Simulation summary

Q: What does r²SCAN give for ZrTi6PtSi8 (zirconium titanium platinum silicide) (Pm)?
A: The volume of the unit cell is 242.5 Å³ and the number of atoms in the cell is 16.

Q: What does MACE-MPA-0 (machine-learned potential) give for NiAg6 intermetallic (I4/mmm)?
A: The volume of the unit cell (Z = 2) is 237.8 Å³.

Q: What does r²SCAN give for cadmium pyrovanadate (P-1)?
A: The unit-cell volume is 281.6 Å³ and the number of atoms in the cell is 22.

Q: What does HSE06 give for AsCu2SiSr (I4mm)?
A: The volume of the unit cell (10 atoms) is 180.9 Å³.